Simulation summary

[HSE06] triclinic WNCl₃ in P-1: calculated direct gap Eg^dir = 2.83 eV, calculated band gap including spin-orbit coupling = 2.76 eV, calculated direct band gap with SOC = 2.81 eV
[r²SCAN+U+rVV10] RbTl2CrBr6 in R-3: hole effective mass in the ab plane = 1.2 m0, m*h,∥c = 2.5 m0